Calculated properties

Cs2PtC2 (space group P-3m1), holes by r2SCAN + spin-orbit coupling (remark: The undoped crystal's own electrons and holes change the coefficient by 10 μV/K or more up to 10¹⁸ per cm³ at 900 K, and the second set's often at heavier doping and lower temperature too. Those values hang on the gap, and on giving electrons and holes the same relaxation time. r2SCAN usually makes a gap too narrow. HSE06 gives these bands a gap of 1.53 eV) -> max. power factor/τ (T = 300 K) 57 ×10¹⁰ W/(m K² s), max. power factor/τ (T = 600 K) 79 ×10¹⁰ W/(m K² s), max. power factor/τ (T = 900 K) 96 ×10¹⁰ W/(m K² s)
orthorhombic ordered Ba₀.₅Sr₁.₅Si (space group Pmc2₁), mobile electrons by HSE06 + spin-orbit coupling -> max. power factor/τ (T = 600 K) 14 ×10¹⁰ W/(m K² s), max. power factor/τ (T = 900 K) 22 ×10¹⁰ W/(m K² s)
tetragonal Hf₂O₅S₂Y₂ (space group I4/mmm), p-type carriers by HSE06 + spin-orbit coupling -> maximum PF/τ at room temperature with a Seebeck coefficient of at least 100 μV/K in magnitude 6.5 ×10¹⁰ W/(m K² s)
rhombohedral Nb₂Ru₃Si₂ (space group R3m), p-type carriers by HSE06 + spin-orbit coupling -> max. power factor/τ (T = 300 K) 14 ×10¹⁰ W/(m K² s), max. power factor/τ (T = 600 K) 53 ×10¹⁰ W/(m K² s), max. power factor/τ (T = 900 K) 91 ×10¹⁰ W/(m K² s)
orthorhombic InP₅ (space group Pmc2₁), p-type carriers by r2SCAN + spin-orbit coupling (remark: The undoped crystal's own electrons and holes change the coefficient by 10 μV/K or more up to 10¹⁸ per cm³ at 600 K and up to 10¹⁹ at 900 K, and the second set's often at heavier doping and lower temperature too. Those values hang on the gap, and on giving electrons and holes the same relaxation time. r2SCAN usually makes a gap too narrow. HSE06 gives these bands a gap of 0.90 eV) -> maximum PF/τ at room temperature with a Seebeck coefficient of at least 100 μV/K in magnitude 8.4 ×10¹⁰ W/(m K² s)
calcium ferrite-type MgAl2O4 (space group Pnma), electrons by HSE06 + spin-orbit coupling -> max. power factor/τ (T = 600 K) 7.1 ×10¹⁰ W/(m K² s), max. power factor/τ (T = 900 K) 13 ×10¹⁰ W/(m K² s)
tetragonal AlLaO₃ (space group I4/mcm), mobile electrons by r2SCAN + spin-orbit coupling -> max. power factor/τ (T = 300 K) 3.1 ×10¹⁰ W/(m K² s), max. power factor/τ (T = 600 K) 8.2 ×10¹⁰ W/(m K² s), max. power factor/τ (T = 900 K) 14 ×10¹⁰ W/(m K² s)
rhombohedral InSnTe (space group R3̄m), mobile electrons by r2SCAN + spin-orbit coupling (remark: The undoped crystal's own electrons and holes change the coefficient by 10 μV/K or more up to 10¹⁸ per cm³ at 300 K, up to 10¹⁸ at 600 K and up to 10¹⁹ at 900 K, and the second set's often at heavier doping and lower temperature too. Those values hang on the gap, and on giving electrons and holes the same relaxation time. r2SCAN usually makes a gap too narrow. HSE06 gives these bands a gap of 0.20 eV) -> maximum PF/τ at room temperature with a Seebeck coefficient of at least 100 μV/K in magnitude 0.49 ×10¹⁰ W/(m K² s)
orthorhombic Mg₂O₅W (space group Cmcm), mobile electrons by HSE06 + spin-orbit coupling -> max. power factor/τ (T = 300 K) 5.4 ×10¹⁰ W/(m K² s), max. power factor/τ (T = 600 K) 13 ×10¹⁰ W/(m K² s), max. power factor/τ (T = 900 K) 20 ×10¹⁰ W/(m K² s)
trigonal CSi (space group P3m1), p-type carriers by HSE06 + spin-orbit coupling -> max. power factor/τ (T = 300 K) 14 ×10¹⁰ W/(m K² s), max. power factor/τ (T = 600 K) 36 ×10¹⁰ W/(m K² s), max. power factor/τ (T = 900 K) 66 ×10¹⁰ W/(m K² s)
rhombohedral O₆SnSr₄ (space group R3̄c), p-type carriers by r2SCAN + spin-orbit coupling (remark: The holes are so heavy that they may hop rather than move in bands, which the calculation assumes) -> max. power factor/τ (T = 300 K) 13 ×10¹⁰ W/(m K² s), max. power factor/τ (T = 600 K) 14 ×10¹⁰ W/(m K² s), max. power factor/τ (T = 900 K) 14 ×10¹⁰ W/(m K² s)
La2Si2O7 (space group P21/c), holes by r2SCAN + spin-orbit coupling -> max. power factor/τ (T = 600 K) 14 ×10¹⁰ W/(m K² s), max. power factor/τ (T = 900 K) 16 ×10¹⁰ W/(m K² s)
Cs2PdH4 (space group P42/mnm), electrons by r2SCAN + spin-orbit coupling -> maximum PF/τ at room temperature with a Seebeck coefficient of at least 100 μV/K in magnitude 8.5 ×10¹⁰ W/(m K² s)
hexagonal TeZn (space group P6₃mc), p-type carriers by r2SCAN + spin-orbit coupling -> maximum PF/τ at room temperature with a Seebeck coefficient of at least 100 μV/K in magnitude 4.6 ×10¹⁰ W/(m K² s)
monoclinic Ag₂BaS₂Se₂Sn (space group C2), mobile electrons by r2SCAN + spin-orbit coupling (remark: The undoped crystal's own electrons and holes change the coefficient by 10 μV/K or more up to 10¹⁸ per cm³ at 900 K, and the second set's often at heavier doping and lower temperature too. Those values hang on the gap, and on giving electrons and holes the same relaxation time. r2SCAN usually makes a gap too narrow. HSE06 gives these bands a gap of 1.10 eV) -> max. power factor/τ (T = 300 K) 4.3 ×10¹⁰ W/(m K² s), max. power factor/τ (T = 600 K) 9.0 ×10¹⁰ W/(m K² s), max. power factor/τ (T = 900 K) 12 ×10¹⁰ W/(m K² s)
orthorhombic BaGe₆N₈ (space group Imm2), mobile electrons by HSE06 + spin-orbit coupling -> max. power factor/τ (T = 300 K) 7.6 ×10¹⁰ W/(m K² s), max. power factor/τ (T = 600 K) 22 ×10¹⁰ W/(m K² s), max. power factor/τ (T = 900 K) 35 ×10¹⁰ W/(m K² s)
rhombohedral Al₄CdSSb₄ (space group R3m), p-type carriers by HSE06 + spin-orbit coupling -> max. power factor/τ (T = 300 K) 3.3 ×10¹⁰ W/(m K² s), max. power factor/τ (T = 600 K) 9.3 ×10¹⁰ W/(m K² s), max. power factor/τ (T = 900 K) 17 ×10¹⁰ W/(m K² s)
antifluorite Rb₂Se (space group Fm3̄m), p-type carriers by HSE06 + spin-orbit coupling (remark: The holes are so heavy that they may hop rather than move in bands, which the calculation assumes) -> max. power factor/τ (T = 300 K) 12 ×10¹⁰ W/(m K² s), max. power factor/τ (T = 600 K) 15 ×10¹⁰ W/(m K² s), max. power factor/τ (T = 900 K) 15 ×10¹⁰ W/(m K² s)
Re4Si7 (space group Cm), holes by HSE06 + spin-orbit coupling -> maximum PF/τ at room temperature with a Seebeck coefficient of at least 100 μV/K in magnitude 6.2 ×10¹⁰ W/(m K² s)
trigonal Ba₃H₁₂Ir₂ (space group P3̄m1), mobile electrons by HSE06 + spin-orbit coupling -> max. power factor/τ (T = 300 K) 20 ×10¹⁰ W/(m K² s), max. power factor/τ (T = 600 K) 34 ×10¹⁰ W/(m K² s), max. power factor/τ (T = 900 K) 40 ×10¹⁰ W/(m K² s)
monoclinic Ba₂O₈Si₃ (space group P2₁/c), p-type carriers by HSE06 + spin-orbit coupling (remark: The holes are so heavy that they may hop rather than move in bands, which the calculation assumes) -> max. power factor/τ (T = 300 K) 0.93 ×10¹⁰ W/(m K² s), max. power factor/τ (T = 600 K) 1.2 ×10¹⁰ W/(m K² s), max. power factor/τ (T = 900 K) 1.4 ×10¹⁰ W/(m K² s)
BaGa2O4 (space group Cmc21), electrons by HSE06 + spin-orbit coupling -> max. power factor/τ (T = 300 K) 2.5 ×10¹⁰ W/(m K² s), max. power factor/τ (T = 600 K) 7.0 ×10¹⁰ W/(m K² s), max. power factor/τ (T = 900 K) 13 ×10¹⁰ W/(m K² s)
Ca3(BO3)As (space group P63/mmc), electrons by HSE06 + spin-orbit coupling -> maximum PF/τ at room temperature with a Seebeck coefficient of at least 100 μV/K in magnitude 2.4 ×10¹⁰ W/(m K² s), maximum PF/τ at 600 K with a Seebeck coefficient of at least 100 μV/K in magnitude 37 ×10¹⁰ W/(m K² s)
orthorhombic O₇Ti₂Zn₃ (space group Cmc2₁), p-type carriers by HSE06 + spin-orbit coupling -> max. power factor/τ (T = 300 K) 14 ×10¹⁰ W/(m K² s), max. power factor/τ (T = 600 K) 27 ×10¹⁰ W/(m K² s), max. power factor/τ (T = 900 K) 32 ×10¹⁰ W/(m K² s)